Computed values

CsTlSeO₄ (space group I-4, No. 82) | r2SCAN+rVV10 | 4p-projected electron count per Se site in the occupied bands: 1.4 | selenium 4p band centre (filled states only, valence band top at zero): -5.26 eV | 2p-projected electron count per O site in the occupied bands: 4.9 | oxygen 2p band centre (filled states only, valence band top at zero): -2.25 eV
Cs₅Nb₂S₄Cl₉ (space group Immm, No. 71) | r2SCAN+rVV10 and r2SCAN | hole–LO-phonon Fröhlich coupling αh: 10.2 | mean longitudinal optical phonon energy: 17 meV
Rb₃LiNp₂Se₆ (space group C2/m, No. 12) | r2SCAN+rVV10 shifted to the HSE06 gap | calculated absorption onset relative to the band gap: 0.04 eV | optical absorption edge at 10 μm⁻¹ (direct transitions only): 2.97 eV | α_direct at λ = 589 nm: 0.00 per μm | ideal solar cell efficiency for a 0.5 μm thick absorber with direct absorption only: 15.2 %
Fe3CrSb2(PO4)6 (space group R3) | r2SCAN+U | net spin moment: 0.06 μB per atom
TlMgI₃ (space group Pnma, No. 62) | r2SCAN | theoretical density: 5.55 g/cc | signed distance to the hull of all other phases (positive above): 4 meV atom⁻¹ | atomization energy per atom: 2.55 eV/atom
4H-SiC with an a-Si₂Ta₂O₉ overlayer | r2SCAN with hybrid band edges (remark: a learned potential made the glass) | VBO (hole barrier): 2.582 eV
BiSc₃S₆ (space group P2₁/m, No. 11) | r2SCAN | bulk/shear modulus ratio: 2.08 | longitudinal sound velocity: 5.36 km/s | transverse elastic wave velocity vt: 2.90 km/s | average elastic wave velocity vm: 3.24 km/s | θD: 350 K | minimum phonon thermal conductivity: 0.82 W/(m·K)
HfNiGe (space group Pnma, No. 62) | r2SCAN | zz component of the Hf electric-field-gradient tensor in its principal axis system: -9.39 ×10²¹ V/m² | ηQ(Hf): 0.29 | unsigned quadrupole coupling constant (QCC) of Hf: 765 MHz | max. NQR freq. (Hf): 163 MHz | zz component of the Ni electric-field-gradient tensor in its principal axis system: 2.00 ×10²¹ V/m² | ηQ(Ni): 0.93